crystal	symmetry	theory	remark	formation enthalpy [eV/atom]	measured
Cs$_{2}$I$_{6}$Tc	Fm-3m	r2SCAN+rVV10	-	-1.0	-
Ge$_{2}$O$_{6}$Ti	P4$_{2}$/mnm	HSEsol	-	-2.3	-
As$_{2}$CuTi	P4/nmm	r²SCAN	-	-0.5	-
tetragonal dimanganese boride	-	r2SCAN0	-	0.2	formation enthalpy = -91.6 kJ/mol (tetragonal, 298 K)
Ca$_{2}$GaPt$_{7}$Si$_{3}$	I-4m2	r²SCAN	-	-0.9	-
Nb$_{3}$Si$_{4}$Y$_{2}$	P2$_{1}$/c	r²SCAN	-	-0.9	-
Hf$_{2}$O	P-3m1	HSE	doubtful: it includes the strain energy of another functional's geometry	-1.8	-
rock-salt SnSe	Fm-3m	r2SCAN+rVV10	-	-0.4	SnSe (SOL-B): formation enthalpy = -22.6 kcal/mol (298 K)
HgNa$_{2}$Se$_{2}$	I4/mmm	r2SCAN+rVV10	-	-0.8	-
TaZn$_{3}$	P-6m2	HSE	-	0.0	-
As$_{5}$GaIn$_{4}$	Cm	AM05	doubtful: it includes the strain energy of another functional's geometry	-0.2	-
GaIn$_{5}$Se$_{6}$	Cm	optPBE-vdW	doubtful: it includes the strain energy of another functional's geometry	-0.5	-